Calculated properties

At the r2SCAN+rVV10 level, CaAl2Se4 (Cccm) shows a Ca-site Vzz of 1.06 ×10²¹ V/m², an asymmetry parameter of the electric field gradient at Ca of 0.74, a modulus of the calcium nuclear quadrupole coupling e²Qq/h of 1.04 MHz, a highest-frequency Ca NQR line of 0.211 MHz, an Al-site Vzz of -0.95 ×10²¹ V/m² and an asymmetry parameter of the electric field gradient at Al of 0.39.